Computed values

DFT (r2SCAN) run on Ag1 Ga2 Sc1 [Pnma, orthorhombic] finished: Im ε_inter at ħω = 3 eV = 17, Im ε_inter at ħω = 5 eV = 8.4
hybrid DFT (HSE06) run on C9H4Ag2N2O3 [C2/c, monoclinic] finished: calculated minimum direct band gap = 2.51 eV, calculated band gap in the presence of spin-orbit coupling = 2.49 eV
MS0 run on Au1 Bi1 Pb1 [P3m1, trigonal], under biaxial strain of +2% in the (0001) plane finished: V/N = 28.7 Å3/atom
DFT (r2SCAN) run on Ag3 F4 Na1 [Pmmn, orthorhombic] finished: electron effective mass along c = 0.53 mₑ, electron effective mass along [100] = 0.54 mₑ, conduction-band effective mass along b = 0.65 mₑ
r2SCAN+rVV10 with HSE06 band edges run on Cl6 Pt1 Rb2 [Fm-3m, cubic], interstitial Li, under the most favorable growth conditions for the defect (remark: further charges may be stable) finished: formation energy with the Fermi level at midgap = 0.24 eV
PBEsol+DMFT at 600 K, paramagnetic, with an assumed rate for phonons run on Ba4Cu3Mn2O4S4 [Ibam] (remark: with mostly assumed scattering) finished: dc resistivity ρ at T = 600 K (DMFT) = 685 μΩ cm, DFT+DMFT thermopower S(600 K) = 56.9 μV K⁻¹
DFT (r2SCAN) run on epsilon-Cu3Sn [Pmmn] finished: elastic constant C11 = 209 GPa, elastic constant C12 = 97.6 GPa, elastic constant C13 = 109 GPa, elastic constant C22 = 176 GPa, elastic constant C23 = 92.3 GPa, elastic constant C33 = 151 GPa
vdW-DF2 run on Zn2SSe [Cm] finished: E_f = -0.84 eV/atom